First-principles data

LDA gives AlO3Ti (R3c, No. 161) a volume of the conventional unit cell (hexagonal axes, 30 atoms) of 276.0 Å³ and a volume per atom of 9.199 Å³.
r2SCAN gives GaN (P63/mmc) a volume of the unit cell of 38.56 Å³, a number of formula units Z of 2 and a volume per atom of 9.640 Å³.